When tetragonal Ir₈Hf (I4/mmm) is calculated with GFN1-xTB (tight binding), the unit cell volume (18 atoms) is 298.9 Å³.

We ran WC on tetragonal Al₂Ir (P4/mmm) and found that its conventional cell volume is 50.88 Å³, its number of atoms in the cell is 3 and its volume per atom is 16.96 Å³.

When orthorhombic FeBiS₂Cl (Pnma) is calculated with r2SCAN, the conventional cell volume is 433.6 Å³ and the number of formula units Z is 4.

When tetragonal K₂ClF (P4/mmm) is calculated with PBE, the cell volume (4 atoms) is 109.0 Å³ and the volume per atom is 27.26 Å³.

When tetragonal SnZr₃Sr₄O₁₂ (P4/m) is calculated with SevenNet-0+D3(BJ) (machine-learned potential), the volume of the conventional unit cell (20 atoms) is 279.4 Å³.

When orthorhombic Al₆PNAs₄ (Pmm2) is calculated with PET-OMat-S (machine-learned potential), the unit cell volume is 244.7 Å³ and the number of atoms in the cell is 12.

When rhombohedral TaLaBa₂O₆ (R-3) is calculated with vdW-DF-C09, the unit cell volume (hexagonal axes, Z = 3) is 477.9 Å³.

We ran PBEsol on cubic ordered Na₂Se₀.₂₅S₀.₇₅ (Pm-3m) and found that its cell volume V (12 atoms) is 282.2 Å³ and its volume per atom is 23.52 Å³.

We ran r2SCAN on tetragonal PdCoTi₄ (P4/mmm) and found that its cell volume V is 91.11 Å³, its number of formula units Z is 1 and its volume per atom is 15.19 Å³.

We ran r2SCAN on monoclinic RuNi₄Mo (C2/m) and found that its volume of the conventional unit cell is 141.1 Å³ and its number of atoms in the cell is 12.

When cubic BeIr₂Si (Fm-3m) is calculated with PBE, the cell volume is 193.0 Å³ and the number of formula units Z is 4.

When cubic BiPtSb (P2₁3) is calculated with PBEsol, the volume of the conventional unit cell is 286.5 Å³ and the number of atoms in the cell is 12.

We ran PBEsol on ZnGe2O5 (C2/c) and found that its unit cell volume is 367.1 Å³ and its number of formula units Z is 4.

When tetragonal Al₂SiS (I-42d) is calculated with r2SCAN, the unit cell volume is 346.4 Å³ and the number of atoms in the cell is 16.

When trigonal Al₂GaInSe₆ (P-3m1) is calculated with LDA, the unit cell volume is 232.0 Å³, the number of formula units Z is 1 and the volume per atom is 23.20 Å³.

When Co2PtNiSi4 (Pm) is calculated with PET-OMat-S (machine-learned potential), the unit cell volume is 102.1 Å³ and the number of formula units Z is 1.

We ran LDA on cubic AgI (F-43m) and found that its cell volume V (8 atoms) is 256.2 Å³.

When triclinic CuScLu₂O₆ (P-1) is calculated with PBEsol, the volume of the unit cell (10 atoms) is 116.5 Å³.

When tetragonal AuMn₂CrN (P4/mmm) is calculated with PET-OMat-S (machine-learned potential), the volume of the unit cell is 62.48 Å³ and the number of formula units Z is 1.

When rhombohedral NaKSb₂O₆ (R3) is calculated with RPBE, the volume of the unit cell (hexagonal axes) is 495.4 Å³, the number of formula units Z is 3 and the volume per atom is 16.51 Å³.

We ran PET-OMat-S (machine-learned potential) on Al2B5N6P (R3m) and found that its unit-cell volume (hexagonal axes) is 339.0 Å³ and its number of atoms in the cell is 42.

When TiNb2Sb (P42/mmc) is calculated with BEEF-vdW, the volume of the conventional unit cell (8 atoms) is 146.6 Å³.

When tetragonal GaCu₂BSe₄ (I-4) is calculated with r2SCAN, the unit-cell volume (Z = 2) is 308.6 Å³ and the volume per atom is 19.29 Å³.

We ran LDA on SrAg2Al (R-3m) and found that its volume of the unit cell (hexagonal axes, Z = 3) is 276.9 Å³.